First-principles data

1. tetragonal MgAu₆Sn (space group P4/mmm): r2SCAN abs. cross section per particle volume (small sphere in water, 400–700 nm) 21 μm²/μm³, abs. cross section per particle volume (small sphere in water, 700–1350 nm) 3.0 μm²/μm³
2. CuAlS₂(110)/CaF₂(110): r²SCAN+rVV10 ideal work of separation 1.03 J/m2, minimum distance across the interface d_min 1.75 Å, interfacial dipole shift 2.44 eV
3. tetragonal Cu₅Ni (space group P4/mmm): PBEsol atomic volume 11.1 Å³ per atom
4. rhombohedral Sr₆CaHf(BO₃)₆ (space group R3̄), lithium substituting for strontium (LiSr): r²SCAN with HSE06 band edges (remark: further charges may be stable) E(-1/0) - E_VBM 1.65 eV, E_CBM - E(-1/0) 4.81 eV
5. cubic Ba₃Cu₄Al₄ (space group I4̄3m): r2SCAN ħω_p 2.45 eV, vF,rms 2.02 ×10⁵ m/s, ρλ 20.0 ×10⁻¹⁶ Ω m²
6. Cs2NiCrS4 (space group Fddd): HSE06 calculated bandgap 0.91 eV
7. hexagonal LiSr₂CuAs₂ (space group P6̄m2): r2SCAN electric field gradient Vzz at Li 0.37 ×10²¹ V/m², electric field gradient asymmetry η at the lithium nucleus 0.00, absolute value of eQV_zz/h at the lithium nucleus 0.357 MHz, highest NQR transition frequency for Li 0.179 MHz, electric field gradient Vzz at Sr -1.78 ×10²¹ V/m², electric field gradient asymmetry η at the strontium nucleus 0.00
8. tetragonal Bi₂O₂Te (space group I4/mmm): HSE06 calculated bandgap 0.28 eV
9. rhombohedral YNb₃(PO₄)₆ (space group R3): r2SCAN bulk modulus divided by modulus of rigidity 1.49, longitudinal elastic wave velocity (vl) 5.85 km/s, sound velocity vT (shear mode) 3.48 km/s, mean acoustic wave velocity 3.85 km/s, θ_Debye 469 K, minimum lattice thermal conductivity 1.2 W/(m·K)
10. rhombohedral LaInTe₂ (space group R3̄m): r²SCAN+rVV10 electric field gradient Vzz at La 0.41 ×10²¹ V/m², electric field gradient asymmetry η at the lanthanum nucleus 0.00, absolute value of eQV_zz/h at the lanthanum nucleus 2.03 MHz, highest NQR transition frequency for La 0.436 MHz, electric field gradient Vzz at In -0.46 ×10²¹ V/m², electric field gradient asymmetry η at the indium nucleus 0.00
11. Rb2Pm2PaS6 (space group C2/m): r²SCAN+rVV10 formation enthalpy -2.07 eV atom⁻¹
12. SrAlF5 (space group P21/c), self-trapped hole: r2SCAN energy gain of the trapped state over the delocalized state 1.99 eV, trap level above the valence band edge 4.68 eV, lattice distortion energy 2.69 eV
13. vertical GaSe/CdPSe₃ heterostructure of monolayers: HSE06 with r²SCAN's spin-orbit shift calculated bandgap of CdPSe₃ 2.368 eV, calculated bandgap of GaSe 2.983 eV
14. rhombohedral Ba₃Pt₈Tl (space group R3m): r2SCAN ρ_calc 14.59 g cm⁻³, energy above the lowest-energy combination of other phases -27 meV per atom, cohesive energy of the solid 5.20 eV atom⁻¹, total density of states (TDOS) at EF 0.26 per eV per atom
15. K2AgAsO4 (space group I-4): r2SCAN average QTAIM atomic volume of K 19.5 Å^3, average QTAIM atomic volume of Ag 21.6 Å^3, average QTAIM atomic volume of As 8.1 Å^3, average QTAIM atomic volume of O 16.5 Å^3
16. orthorhombic Hf₂Rh₅Ge (space group Pbam): r2SCAN imaginary part of the dielectric constant due to interband transitions at 3 eV 20, imaginary part of the dielectric constant due to interband transitions at 5 eV 13
17. beta′-As₂Te₃ (space group P2₁/m): HSE06 relaxation-time-normalized conductivity at room temperature (undoped, third-highest principal value) 1.6e-05 ×10¹⁸ per Ω m s, relaxation-time-normalized conductivity at 600 K (undoped, third-highest principal value) 0.020 ×10¹⁸ per Ω m s, relaxation-time-normalized conductivity at 900 K (undoped, third-highest principal value) 0.28 ×10¹⁸ per Ω m s
18. Ti₂AlN(101̄0)/MgCN₂(011̄2): r²SCAN+rVV10 minimum distance across the interface d_min 2.18 Å, interfacial dipole shift 1.16 eV
19. TiNiAl₂, (001)-oriented film, ~12 Å thick, indexed on the ordered crystal's axes: rMS-RPBEl N(E) within ~0.2 eV of EF 0.713 states/eV per atom
20. orthorhombic Sr₃In₁₁ (011) (space group Immm), terminated by half a plane of In, with In and Sr beneath: r2SCAN mean in-plane tensile surface stress 1.0 N/m
21. orthorhombic ScZn₂ (space group Cmmm): r2SCAN atomic volume 17.1 Å³ per atom
22. SrFeAsO (space group P4/nmm): r2SCAN ρ_calc 4.83 g cm⁻³, energy above the lowest-energy combination of other phases 288 meV per atom, cohesive energy of the solid 4.30 eV atom⁻¹, total density of states (TDOS) at EF 0.52 per eV per atom
23. shandite Ni₃Pb₂S₂ (0001), terminated by half a plane of Pb, with S beneath: r2SCAN mean in-plane tensile surface stress 1.1 N/m
24. Ca3ZrSi2O9 (space group P21/c), Ca on Zr's site: r²SCAN with HSE06 band edges zero-phonon line (ZPL) for electron capture at q = -1 4.40 eV